DFT results

| crystal | space group | method | electrons outside the atoms per formula unit |
|---|---|---|---|
| Zr4Zn | I4/m | r²SCAN | 0.02 |
| MgIn2Ga6 | P6/mmm | r²SCAN | 0.05 |
| Y8C4O3 | C2/m | r²SCAN | 0.60 |
| Ba4Rh | Cmmm | r2SCAN+rVV10 | 0.23 |
| YZr2Pb | Cmcm | r²SCAN | 0.05 |
| Y4RuIn | F-43m | r²SCAN | 0.07 |
| LaY2Fe | Pnma | r²SCAN | 0.03 |
| BaCa4Zn2 | Cmmm | r²SCAN | 0.31 |
| Ba6Sn2N | P21/c | r²SCAN | 0.34 |
| Sr9In3N2 | P-3m1 | r²SCAN | 0.43 |
| LaMg9Al3 | C2/m | r²SCAN | 0.71 |
| Y5Co2Ag | I4/mcm | r²SCAN | 0.03 |